formula & symmetry & system & theory & remark & result \\
\hline
Be1 S2 Zn1 & No. 115 & uniaxially strained by -1.2% along [001] & SCAN & - & harmonic mean of the directional hole effective masses 0.454 m_0; energy difference ΔE with respect to the unstrained lattice 0.721 meV atom⁻¹; uniaxial stress σ (positive in tension) -1.083 GPa \\
Ag1 Lu1 Se2 & No. 166 & - & an optimally tuned hybrid (PBE-based, with a spin-orbit correction) & - & computed E$_{g}$,dir − E$_{g}$,fund (OT hybrid functional) 0.64 eV \\
Ca6Ti6GeF40 & P1 & - & r2SCAN+U & - & computed minimum direct band gap 5.17 eV \\
Ba1 Mn2 Sn2 & No. 139 & - & r²SCAN & - & magnetization M 0.00 μB/atom \\
In1 Mg1 Pt1(101) surface & No. 62 & - & RPBE & - & adsorption energy of atomic hydrogen at the GGA-RPBE level 0.02 eV; *CH$_{3}$ adsorption energy ΔE from RPBE 0.72 eV; RPBE-calculated ΔE$_{ads}$(H) − ΔE$_{ads}$(CH$_{3}$) -0.70 eV \\
Ni2 Si2 Y1 & No. 139 & - & r²SCAN & - & formation energy per atom -0.73 eV atom⁻¹ \\
Ge1 Mg1 N2 & No. 166 & - & PBE & - & lowest zone-centre optic mode frequency (negative when imaginary) 207.8 cm⁻¹ \\
Fe1 Pt1 & No. 44 & +5.4% [100]/[010] shear strain & MEAM (force field) & - & energy difference ΔE with respect to the unstrained lattice 11.48 meV atom⁻¹; tangential stress 5.124 GPa \\
H6 Sc2 V1 & No. 71 & - & r²SCAN & - & ρ$_{calc}$ 3.35 g/cm^3; ΔE vs. competing phases 28 meV atom⁻¹; cohesive energy 3.54 eV atom⁻¹; DOS at the Fermi level 0.20 per eV per atom \\
O7 P1 V1 Zr1 & No. 2 & - & r²SCAN & without LO-TO splitting & highest-frequency Γ mode without LO–TO splitting 1185 cm⁻¹ \\
Cr1 O4 Y2 & No. 139 & double counting: following, kelvin: 600 & PBEsol+DMFT at 600 K & - & spectral weight on magnetic ions normalised to the total at the poorer edge of the DMFT energy gap, assigned 0 if there is no gap or a broad band sets it 73 %; average long-lived magnetic moment of the Cr atoms from DMFT 3.8 Bohr magnetons \\
K1 O5 Ta2 & No. 141 & - & r²SCAN & - & formation energy per atom -2.86 eV atom⁻¹ \\